Task: estimate the r²SCAN result for AlZnGdGe2 (P3m1).
Answer: cell volume V 103.6 Å³ and number of formula units Z 1

Q: What does PBEsol give for Sc2HfIn (P4/mmm)?
A: The cell volume V is 87.94 Å³, the number of formula units Z is 1 and the volume per atom is 21.99 Å³.

Q: What does PET-OMat-S (machine-learned potential) give for Al3Zn (P4/mmm)?
A: The cell volume V is 64.83 Å³, the number of formula units Z is 1 and the volume per atom is 16.21 Å³.

Task: estimate the rVV10 result for Mn8Te3Se5 (Cm) (remark: not the ground state).
Answer: cell volume V 713.1 Å³ and number of atoms in the cell 32

Task: estimate the r²SCAN result for Ni3Sc2Ca (P4/mmm).
Answer: cell volume V 101.4 Å³ and number of formula units Z 1

Q: What does rVV10 give for C4H10 (P21/c) (remark: doubtful: two programs disagree under rVV10)?
A: The cell volume V (Z = 2) is 202.5 Å³ and the volume per atom is 7.233 Å³.

Task: estimate the r2SCAN+U result for TiBaF5 (C2/c).
Answer: cell volume V 520.2 Å³ and number of formula units Z 4

Task: estimate the PET-OMat-S (machine-learned potential) result for Al2AsSb (R3m).
Answer: cell volume V (hexagonal axes) 643.5 Å³ and number of formula units Z 6